Computed values

When ordered LaPd2Sb0.5As1.5 (space group P-4m2) is calculated with r²SCAN, the volume is 20.6 Å³/atom. When CaScZn4 (space group F-43m) is calculated with r²SCAN, the interband ε2 (3 eV) is 6.9 and the interband ε2 (5 eV) is 5.7. When Ti5Pd6Sn (space group Immm) is calculated with r²SCAN, the states at the Fermi level is 0.72 per eV per atom. We ran r2SCAN+U on the (010) surface of BaMn(PO4)F2 (space group P21/c) (ending in O over Ba) and found that its calculated gap at face is 1.68 eV. We ran r2SCAN+U on Ba4NiOs2O12 (space group R-3m) and found that its field gradient Vzz (Ni) is -0.18 ×10²¹ V/m², its field gradient's asymmetry (Ni) is 0.00, its quadrupole coupling size (Ni) is 0.696 MHz and its highest NQR line (Ni) is 0.348 MHz. When LaWO4F (space group C2/m) is calculated with r²SCAN, the electron mass (at 9° from a) is 1.3 m_e, the electron mass (along b) is 1.5 m_e and the electron mass (at 9° from the normal to the ab plane) is 1.9 m_e. When La2Mg3Si3O12 (space group I41/acd) is calculated with HSE06, the calculated least direct gap is 5.47 eV. When Si2CNF (space group P3m1) is calculated with diffusion Monte Carlo on cohesion (with LDA's fixed nodes), the cohesive energy by diffusion Monte Carlo is 5.85 eV per atom.